* Be₂Cd₂STe₃ (#156): DFT-r2SCAN unit-cell volume 212.0 Å³, number of formula units Z 1
* PtCo (#51): DFT-r2SCAN cell volume (Z = 2) 53.44 Å³
* Fe₃Co₄S₈ (#16): DFT-r2SCAN cell volume V (Z = 1) 285.5 Å³
* C15 NbCo2 (Fd-3m): PET-OMat-S (machine-learned potential) volume of the unit cell (24 atoms) 303.5 Å³, volume per atom 12.65 Å³
* alpha-NaNH2 (Fddd): DFT-r2SCAN conventional cell volume (Z = 16) 720.0 Å³
* Ge₂Sn₃Si₂C (#38): DFT-HSE06 volume of the conventional unit cell 369.9 Å³, number of formula units Z 2, volume per atom 23.12 Å³
* A15 Zr3Sn (Pm-3n): DFT-r2SCAN cell volume V (8 atoms) 179.1 Å³
* Al₄NiRh₃ (#123): WC conventional cell volume 103.7 Å³, number of atoms in the cell 8
* ZnSr₂BaSi₂O₈ (#164): CAM-B3LYP unit cell volume (14 atoms) 185.9 Å³
* Sr2NiUO6 (P21/c): r2SCAN+U unit cell volume 272.6 Å³, number of formula units Z 2, volume per atom 13.63 Å³
* beta-rhenium(IV) chloride: DFT-r2SCAN conventional cell volume (20 atoms) 521.0 Å³, volume per atom 26.05 Å³
* NaCsNbSe2 (P3m1): DFT-PBE unit cell volume (5 atoms) 149.3 Å³
* ScLiTe₂ (#156): DFT-HSE06 conventional cell volume (4 atoms) 113.3 Å³
* In₁₃Co₉Sr₄ (#187): DFT-PBE volume of the conventional unit cell 554.3 Å³, number of atoms in the cell 26, volume per atom 21.32 Å³
* CuNiLa₂As₂ (#187): DFT-HSE06 unit cell volume (6 atoms) 126.3 Å³, volume per atom 21.05 Å³
* HfCo₂Si₂ (#139): PET-MAD-S 1.6 (machine-learned potential) volume of the conventional unit cell (10 atoms) 130.7 Å³